Q: What does r²SCAN+U give for AlSiCN (space group P3m1, no. 156)?
A: The unit cell volume (Z = 1) is 41.56 Å³.

Task: estimate the DFT-r2SCAN result for Pt3Ni3Nb2 (space group R32, no. 155).
Answer: unit cell volume (hexagonal axes, Z = 3) 339.6 Å³ and volume per atom 14.15 Å³

Q: What does MACE-MPA-0 (machine-learned potential) give for AlGa5PAs2Sb3 (space group Cm)?
A: The unit cell volume is 625.3 Å³ and the number of atoms in the cell is 24.

Task: estimate the r²SCAN+D3(BJ) result for Al5H9 (space group I4mm, no. 107).
Answer: unit cell volume (28 atoms) 499.6 Å³

Q: What does DFT-PBEsol give for Sn2OF5 (space group C2/m, no. 12)?
A: The unit cell volume is 447.9 Å³ and the number of formula units Z is 4.

Q: What does r²SCANh+SOC give for NaBaSrO6I (space group F-43m)?
A: The unit cell volume is 553.5 Å³ and the number of atoms in the cell is 40.

Q: What does DFT-r2SCAN give for Pt3TiHf4 (space group Cmmm, no. 65)?
A: The unit cell volume (16 atoms) is 294.0 Å³ and the volume per atom is 18.38 Å³.

Task: estimate the DFT-r2SCAN result for Ag12W (space group Im-3, no. 204).
Answer: unit cell volume 465.8 Å³ and number of atoms in the cell 26

Task: estimate the PET-MAD-S 1.6 (machine-learned potential) result for SnCuSr (space group P6_3/mmc, no. 194).
Answer: unit cell volume (Z = 2) 162.6 Å³ and volume per atom 27.09 Å³

Q: What does SevenNet-0 (machine-learned potential) give for Hf2FeSi2 (space group Immm, no. 71)?
A: The unit cell volume (Z = 2) is 156.5 Å³.

Q: What does BLYP give for Ta (space group Im-3m, no. 229)?
A: The unit cell volume (2 atoms) is 37.67 Å³ and the volume per atom is 18.84 Å³.

Task: estimate the r²SCAN+D3(BJ) result for GeSbSe3 (space group R-3, no. 148).
Answer: unit cell volume (hexagonal axes) 804.0 Å³ and number of atoms in the cell 30

Task: estimate the DFT-PBEsol result for RhRu (space group C2/m, no. 12).
Answer: unit cell volume 107.4 Å³ and number of formula units Z 4

Q: What does MACE-MPA-0 (machine-learned potential) give for VAlO4 (space group Cmcm, no. 63)?
A: The unit cell volume (24 atoms) is 273.6 Å³ and the volume per atom is 11.40 Å³.

Task: estimate the r²SCAN+rVV10 result for TiHfPb2O6 (space group P4/mmm, no. 123).
Answer: unit cell volume 130.8 Å³, number of formula units Z 1 and volume per atom 13.08 Å³

Q: What does r²SCAN+rVV10 give for Tm2BaSe4 (space group Pnma, no. 62)?
A: The unit cell volume is 775.6 Å³, the number of atoms in the cell is 28 and the volume per atom is 27.70 Å³.